Computed values

CoAuIn4 (space group R-3m, rhombohedral) by MACE-MPA-0 (machine-learned potential) => cell volume (hexagonal axes) 398.1 Å³, number of formula units Z 3
KZr3Te6 (space group R-3, rhombohedral) by r²SCAN => unit cell volume (hexagonal axes) 1131 Å³, number of atoms in the cell 30